Calculated properties

r²SCAN predicts that SrZrTeO6 (P312) (at 600 K) has an ω at 50% κ_ph accumulation (100 nm grains) of 71 cm⁻¹ and an ω at 90% κ_ph accumulation (100 nm grains) of 261 cm⁻¹.

r²SCAN predicts that MgSn(PO4)2 (C2/m) (at 300 K) has an ω at 50% κ_ph accumulation (100 nm grains) of 105 cm⁻¹ and an ω at 90% κ_ph accumulation (100 nm grains) of 256 cm⁻¹.

r2SCAN+U predicts that MnUO4 (Imma) (at 300 K) has an ω at 50% κ_ph accumulation (100 nm grains) of 82 cm⁻¹ and an ω at 90% κ_ph accumulation (100 nm grains) of 388 cm⁻¹.

r²SCAN gives HfTiSi2O8 (I-4m2) (at 300 K) an ω at 50% κ_ph accumulation (100 nm grains) of 116 cm⁻¹ and an ω at 90% κ_ph accumulation (100 nm grains) of 329 cm⁻¹.

r²SCAN gives CoNi7Si8 (P-1) (at 600 K) an ω at 50% κ_ph accumulation (100 nm grains) of 91 cm⁻¹ and an ω at 90% κ_ph accumulation (100 nm grains) of 170 cm⁻¹.

r²SCAN gives NaBa2AgO4 (P4/mmm) (at 600 K) an ω at 50% κ_ph accumulation (100 nm grains) of 76 cm⁻¹ and an ω at 90% κ_ph accumulation (100 nm grains) of 296 cm⁻¹.

r²SCAN predicts that marcasite-type RuTe2 (at 600 K) has an ω at 50% κ_ph accumulation (100 nm grains) of 94 cm⁻¹ and an ω at 90% κ_ph accumulation (100 nm grains) of 158 cm⁻¹.

r²SCAN gives Na4Al3Ge3O12Br (P-43n) (at 600 K) an ω at 50% κ_ph accumulation (100 nm grains) of 44 cm⁻¹ and an ω at 90% κ_ph accumulation (100 nm grains) of 151 cm⁻¹.

r2SCAN+rVV10 predicts that BaSeS3 (Pnma) (at 600 K) has an ω at 50% κ_ph accumulation (100 nm grains) of 39 cm⁻¹ and an ω at 90% κ_ph accumulation (100 nm grains) of 123 cm⁻¹.

r²SCAN predicts that Sr2Fe3O3Se2 (Pbam) (at 600 K) has an ω at 50% κ_ph accumulation (100 nm grains) of 65 cm⁻¹ and an ω at 90% κ_ph accumulation (100 nm grains) of 235 cm⁻¹.

r2SCAN+U gives LiCaNiF6 (P-31c) (at 300 K) an ω at 50% κ_ph accumulation (100 nm grains) of 69 cm⁻¹ and an ω at 90% κ_ph accumulation (100 nm grains) of 207 cm⁻¹.

r²SCAN predicts that BaPt2S4 (P21/m) (at 600 K) has an ω at 50% κ_ph accumulation (100 nm grains) of 46 cm⁻¹ and an ω at 90% κ_ph accumulation (100 nm grains) of 168 cm⁻¹.